YMg₂ZrAu₄ (P4/mmm)
functional: PBEsol with spin–orbit coupling
phonon energy at which the cumulative resistivity at 77 K reaches 50% of its total: 4.6 meV

Ba₂Bi (I4/mmm)
functional: PBEsol with spin–orbit coupling
phonon energy at which the cumulative resistivity at 77 K reaches 50% of its total: 4.8 meV

ThRuSi₃ (I4mm)
functional: PBEsol with spin–orbit coupling
phonon energy at which the cumulative resistivity at 77 K reaches 50% of its total: 15 meV

LuCuIn (P6̄2m)
functional: r2SCAN
phonon energy at which the cumulative resistivity at 77 K reaches 50% of its total: 9.7 meV